Calculations on silver antimonate (AgSbO3) in Fd-3m with vdW-DF2 yield a unit cell volume of 1199 Å³ and a number of atoms in the cell of 80. With r2SCAN+rVV10, we obtain for KLaAu2Sb2 in P-3m1 a conventional cell volume (6 atoms) of 171.8 Å³. With GFN1-xTB (tight binding), we obtain for SnGe7C2 in I-4m2 a cell volume V (20 atoms) of 400.7 Å³. With r²SCAN, we obtain for W5V4 in I4/mmm a unit cell volume of 264.5 Å³ and a number of formula units Z of 2. Calculations on rock-salt PbSe in Fm-3m with r²SCAN yield a volume of the unit cell of 235.9 Å³, a number of atoms in the cell of 8 and a volume per atom of 29.48 Å³. With r²SCAN, we obtain for InAu8 in I4/mmm a unit cell volume (Z = 2) of 322.9 Å³. Calculations on GaZn2YMg in I-4m2 with MACE-MPA-0 (machine-learned potential) yield a cell volume V (10 atoms) of 197.2 Å³. With HSE06, we obtain for CdGeO3 in C2/c a unit cell volume of 526.8 Å³, a number of formula units Z of 8 and a volume per atom of 13.17 Å³. With GGA-PBEsol, we obtain for cubic germanium telluride a cell volume V of 205.9 Å³ and a number of atoms in the cell of 8. With PBE+D3, we obtain for Cs2SnGeCl6 in P4/mmm a volume of the conventional unit cell of 326.9 Å³ and a number of atoms in the cell of 10. With MACE-MPA-0 (machine-learned potential), we obtain for lanthanum hexaboride (LaB6) in Pm-3m a conventional cell volume (7 atoms) of 72.81 Å³ and a volume per atom of 10.40 Å³. Calculations on Au2Hg in Cmcm with r²SCAN yield a cell volume of 225.2 Å³, a number of formula units Z of 4 and a volume per atom of 18.77 Å³. Calculations on CuLi2F4 in P2_1/c with PBE+D3(BJ) yield a unit cell volume (14 atoms) of 138.8 Å³. With HSE06, we obtain for PdTa5 in C2/m a unit cell volume (12 atoms) of 210.1 Å³. With r2SCAN+SOC, we obtain for Ti2NbSiC4 in P3m1 a volume of the conventional unit cell (8 atoms) of 101.7 Å³ and a volume per atom of 12.71 Å³. With PET-MAD-S 1.6 (machine-learned potential), we obtain for KH2N in P2_1/m a unit-cell volume of 104.2 Å³ and a number of atoms in the cell of 8. Calculations on Mg4Cd2S5Se in R3m with PBE0 yield a cell volume V (hexagonal axes) of 869.6 Å³, a number of formula units Z of 3 and a volume per atom of 24.15 Å³. With GGA-PBE, we obtain for Al4AsPSb2 in P-42m a cell volume of 208.6 Å³ and a number of formula units Z of 1. With SevenNet-l3i5 (machine-learned potential), we obtain for Zn3Be2MgTe6 in P3m1 a unit cell volume of 339.6 Å³ and a number of atoms in the cell of 12. With GGA-PBEsol, we obtain for Ca2PN3 in Cmce a cell volume (Z = 8) of 593.7 Å³. With PBE+D4, we obtain for GaAl2In2Sb5 in Cm a unit-cell volume (20 atoms) of 627.2 Å³. Calculations on Hg5SeTe4 in Cm with Stillinger-Weber (force field) yield a unit-cell volume of 650.4 Å³, a number of formula units Z of 2 and a volume per atom of 32.52 Å³. Calculations on BiSc6As2Se3 in C2/m with AM05 yield a conventional cell volume (24 atoms) of 504.1 Å³. With r2SCAN+rVV10, we obtain for AgLi2Br2Cl in Cmc2_1 a unit cell volume of 589.7 Å³, a number of formula units Z of 4 and a volume per atom of 24.57 Å³.